First-principles data

r2SCAN+U predicts that the lanthanum nickel oxide LaNiO3 (space group R-3c) has a product of resistivity and electron mean free path along the least favourable axis of 38.7 ×10⁻¹⁶ Ω m² and a spin polarization P of the electric current of 100 %.
r2SCAN+rVV10 predicts that Ba3BiO3Cl3 (space group Pnma) has an average Ba vibrational frequency ω_av of 98 cm^-1, an average Bi vibrational frequency ω_av of 111 cm^-1, an average O vibrational frequency ω_av of 361 cm^-1 and an average Cl vibrational frequency ω_av of 133 cm^-1.
GGA-PBEsol predicts that a neutral B vacancy in calcite-type FeBO3 (space group R-3c) (40-atom cell) has an average displacement of first-nearest-neighbor atoms away from the defect site of 0.250 Å and a maximum host-atom displacement Δr_max of 0.296 Å.
r2SCAN+rVV10 gives Cd2P2Se6 (cadmium phosphorus triselenide) (space group R-3) (for T = 300 K) a third-order force as a percentage of the second-order force for classical thermal displacements of 17, a Γ_4ph as a percentage of Γ_total for heat-carrying phonons of 14 and a percentage of κ_lat carried by phonon coherences of 9.
r²SCAN predicts that ScMgPd4Sn2 intermetallic (space group R-3m) has a Pd–Sn nearest-neighbor distance of 2.79 Å, a Mg–Pd nearest-neighbor distance of 2.80 Å and a Sc–Pd nearest-neighbor distance of 2.82 Å.
HSE predicts that Ba2SrTeO6 (space group C2/m) has a theoretical bandgap of 5.35 eV.
r²SCAN predicts that Nb4NiC2 (space group Cmcm) has a ⟨ε_2^inter⟩ (800–2500 nm) of 44.
r2SCAN+rVV10 gives the calcium silver telluride CaAg8Te6 (space group R-3) a shear modulus of 10.3 GPa, an E of 27.7 GPa, a Poisson's ratio (μ) of 0.35, a density ρ of 7.30 g/cm3, a hydrostatic bulk modulus of 30.2 GPa and an A^U of 0.59.